r²SCAN+U+rVV10 gives MnPO4·6H2O in P1, no. 1 (remark: the magnetic order is undecided) a largest atomic moment of 3.41 μB, a magnetisation of 0.25 T and a lead of parallel spins over the best other order of 0.0 meV per magnetic atom.

GGA-PBE predicts that B1 potassium iodide has a hole mass (harmonic mean over directions) of 1.128 m_e.

GGA-PBEsol predicts that PbSnSr6O2 in Fm-3m, no. 225 has a transverse speed of sound in a polycrystal of 2.646 km/s and an elastic Debye temperature of 290.4 K.

HSE06 hybrid DFT predicts that HgPbO3 in R-3c, no. 167 has a calculated band gap of 0.00 eV.